## rock-salt ThGe
r2SCAN+rVV10 results
r2SCAN+rVV10 work of adhesion to MgO(001): 0.90 J/m²
γ_int with MgO(001) (r2SCAN+rVV10): 1.48 J/m²
wetting ratio W_ad/2γ with MgO(001) (r²SCAN+rVV10): 0.40